* monoclinic AsCdCsSe3 (P21/c), antisite Cd on the Cs sublattice (Cd_{Cs}): r2SCAN+rVV10 with HSE06 band edges number of unpaired electrons in the +1 charge state 0.00, number of unpaired electrons in the 0 charge state 1, number of unpaired electrons in the -1 charge state 0.00
* cubic F6PdRb2 (Fm-3m), Rb interstitial (Rb_{i}): r2SCAN with HSE06 band edges (remark: further charges may be stable) number of unpaired electrons in the +1 charge state 0.00, number of unpaired electrons in the 0 charge state 1
* Rb2Li14Pb3O14 (Immm), Ce on Pb's site, site 4i at 0 0 0.23: r2SCAN with HSE06 band edges number of unpaired electrons in the +1 charge state 1, number of unpaired electrons in the 0 charge state 0.00
* hexagonal AuCuGa2O4 (P-6m2), Ga-site vacancy (V_{Ga}): r2SCAN with HSE06 band edges number of unpaired electrons in the -1 charge state 0.00, number of unpaired electrons in the -2 charge state 1, number of unpaired electrons in the -3 charge state 0.00